Simulation summary

La2Rh4P3 (I-4m2)
functional: r2SCAN
La 5d partial density of states at the Fermi level per eV per La atom: 0.26
La 4f partial density of states at the Fermi level per eV per La atom: 0.045
Rh 4d partial density of states at the Fermi level per eV per Rh atom: 0.29
P 3p partial density of states at the Fermi level per eV per P atom: 0.17

Sc6CN2S3 (C2/m)
functional: r2SCAN
Sc 3d partial density of states at the Fermi level per eV per Sc atom: 0.51
C 2p partial density of states at the Fermi level per eV per C atom: 0.060
N 2p partial density of states at the Fermi level per eV per N atom: 0.042
S 3p partial density of states at the Fermi level per eV per S atom: 0.058

CaIrZn (C2/m)
functional: r2SCAN
Ca 3d partial density of states at the Fermi level per eV per Ca atom: 0.089
Ir 5d partial density of states at the Fermi level per eV per Ir atom: 0.28
Zn 3d partial density of states at the Fermi level per eV per Zn atom: 0.005

Ir5In3 (Cmmm)
functional: r2SCAN
Ir 5d partial density of states at the Fermi level per eV per Ir atom: 0.84
In 5s partial density of states at the Fermi level per eV per In atom: 0.052
In 5p partial density of states at the Fermi level per eV per In atom: 0.18

BaCu3In3 (Pmmn)
functional: r2SCAN
Ba 5d partial density of states at the Fermi level per eV per Ba atom: 0.46
Cu 3d partial density of states at the Fermi level per eV per Cu atom: 0.085
In 5s partial density of states at the Fermi level per eV per In atom: 0.057
In 5p partial density of states at the Fermi level per eV per In atom: 0.42

Sc6GeAs2Se3 (C2/m)
functional: r2SCAN
Sc 3d partial density of states at the Fermi level per eV per Sc atom: 0.55
Ge 4s partial density of states at the Fermi level per eV per Ge atom: 0.002
Ge 4p partial density of states at the Fermi level per eV per Ge atom: 0.086
As 4s partial density of states at the Fermi level per eV per As atom: 0.003
As 4p partial density of states at the Fermi level per eV per As atom: 0.057
Se 4p partial density of states at the Fermi level per eV per Se atom: 0.057

Ti5Re4Ga (P4/mmm)
functional: r2SCAN
Ti 3d partial density of states at the Fermi level per eV per Ti atom: 0.54
Re 5d partial density of states at the Fermi level per eV per Re atom: 0.57
Ga 4s partial density of states at the Fermi level per eV per Ga atom: 0.014
Ga 4p partial density of states at the Fermi level per eV per Ga atom: 0.25

CaYRh4 (F-43m)
functional: r2SCAN
Ca 3d partial density of states at the Fermi level per eV per Ca atom: 0.11
Y 4d partial density of states at the Fermi level per eV per Y atom: 0.23
Rh 4d partial density of states at the Fermi level per eV per Rh atom: 0.84

L10 Ni2FeGa (I4/mmm)
functional: r2SCAN
Ni 3d partial density of states at the Fermi level per eV per Ni atom: 1.18
Fe 3d partial density of states at the Fermi level per eV per Fe atom: 1.42
Ga 4s partial density of states at the Fermi level per eV per Ga atom: 0.042
Ga 4p partial density of states at the Fermi level per eV per Ga atom: 0.33

La4CuTe3 (Cmmm)
functional: r²SCAN+rVV10
La 5d partial density of states at the Fermi level per eV per La atom: 0.91
La 4f partial density of states at the Fermi level per eV per La atom: 0.10
Cu 3d partial density of states at the Fermi level per eV per Cu atom: 0.062
Te 5s partial density of states at the Fermi level per eV per Te atom: 0.005
Te 5p partial density of states at the Fermi level per eV per Te atom: 0.075

Cs3U2NpSe6 (C2/m)
functional: r²SCAN+rVV10
U 6d partial density of states at the Fermi level per eV per U atom: 0.023
U 5f partial density of states at the Fermi level per eV per U atom: 0.47
Np 6d partial density of states at the Fermi level per eV per Np atom: 0.026
Np 5f partial density of states at the Fermi level per eV per Np atom: 0.018
Se 4p partial density of states at the Fermi level per eV per Se atom: 0.009

Zr3Ag2Zn (P4/mmm)
functional: r2SCAN
Zr 4d partial density of states at the Fermi level per eV per Zr atom: 1.01
Ag 4d partial density of states at the Fermi level per eV per Ag atom: 0.087
Zn 3d partial density of states at the Fermi level per eV per Zn atom: 0.008

ScZrMn17 (P1)
functional: r2SCAN
Sc 3d partial density of states at the Fermi level per eV per Sc atom: 0.75
Zr 4d partial density of states at the Fermi level per eV per Zr atom: 0.97
Mn 3d partial density of states at the Fermi level per eV per Mn atom: 0.44

Ba3Fe2O7 (I4/mmm)
functional: r²SCAN+U
Ba 5d partial density of states at the Fermi level per eV per Ba atom: 0.012
Fe 3d partial density of states at the Fermi level per eV per Fe atom: 0.17
O 2p partial density of states at the Fermi level per eV per O atom: 0.23

Sc5IrAg4 (P4/mmm)
functional: r2SCAN
Sc 3d partial density of states at the Fermi level per eV per Sc atom: 0.84
Ir 5d partial density of states at the Fermi level per eV per Ir atom: 0.62
Ag 4d partial density of states at the Fermi level per eV per Ag atom: 0.071

Ca5Pt2Au2 (Cmce)
functional: r2SCAN
Ca 3d partial density of states at the Fermi level per eV per Ca atom: 0.36
Pt 5d partial density of states at the Fermi level per eV per Pt atom: 0.13
Au 5d partial density of states at the Fermi level per eV per Au atom: 0.025

Y6C2O3N (C2/m)
functional: r2SCAN
Y 4d partial density of states at the Fermi level per eV per Y atom: 0.24
C 2p partial density of states at the Fermi level per eV per C atom: 0.055
O 2p partial density of states at the Fermi level per eV per O atom: 0.028
N 2p partial density of states at the Fermi level per eV per N atom: 0.030

VRuGe (P-3m1)
functional: r2SCAN
V 3d partial density of states at the Fermi level per eV per V atom: 0.99
Ru 4d partial density of states at the Fermi level per eV per Ru atom: 0.69
Ge 4s partial density of states at the Fermi level per eV per Ge atom: 0.026
Ge 4p partial density of states at the Fermi level per eV per Ge atom: 0.11

Pd5Te7 (C2/m)
functional: r2SCAN
Pd 4d partial density of states at the Fermi level per eV per Pd atom: 0.33
Te 5s partial density of states at the Fermi level per eV per Te atom: 0.036
Te 5p partial density of states at the Fermi level per eV per Te atom: 0.55

La5PtAu2 (Pbam)
functional: r2SCAN
La 5d partial density of states at the Fermi level per eV per La atom: 1.34
La 4f partial density of states at the Fermi level per eV per La atom: 0.15
Pt 5d partial density of states at the Fermi level per eV per Pt atom: 0.13
Au 5d partial density of states at the Fermi level per eV per Au atom: 0.085

ZrRhIrPt (Pmmm)
functional: r2SCAN
Zr 4d partial density of states at the Fermi level per eV per Zr atom: 0.20
Rh 4d partial density of states at the Fermi level per eV per Rh atom: 0.62
Ir 5d partial density of states at the Fermi level per eV per Ir atom: 0.60
Pt 5d partial density of states at the Fermi level per eV per Pt atom: 0.34

CoIrGaAl (P4mm)
functional: r2SCAN
Co 3d partial density of states at the Fermi level per eV per Co atom: 0.40
Ir 5d partial density of states at the Fermi level per eV per Ir atom: 0.23
Ga 4s partial density of states at the Fermi level per eV per Ga atom: 0.014
Ga 4p partial density of states at the Fermi level per eV per Ga atom: 0.11
Al 3p partial density of states at the Fermi level per eV per Al atom: 0.10

SrYPdSe3 (Cmcm)
functional: r2SCAN
Sr 4d partial density of states at the Fermi level per eV per Sr atom: 0.11
Y 4d partial density of states at the Fermi level per eV per Y atom: 0.21
Pd 4d partial density of states at the Fermi level per eV per Pd atom: 1.47
Se 4p partial density of states at the Fermi level per eV per Se atom: 0.64

La6Co13Tl (I4/mcm)
functional: r2SCAN
La 5d partial density of states at the Fermi level per eV per La atom: 0.55
La 4f partial density of states at the Fermi level per eV per La atom: 0.064
Co 3d partial density of states at the Fermi level per eV per Co atom: 0.59
Tl 6s partial density of states at the Fermi level per eV per Tl atom: 0.011
Tl 6p partial density of states at the Fermi level per eV per Tl atom: 0.53